{"compound": "Bi2OSe2", "space_group": "P4/nmm", "method": "vdW-DF3-opt2", "unit cell volume [Å³]": 241.9, "number of atoms in the cell": 10}
{"compound": "TlBr2I", "space_group": "P6_3/mmc", "method": "HISS", "unit cell volume [Å³]": 400.7, "number of atoms in the cell": 8}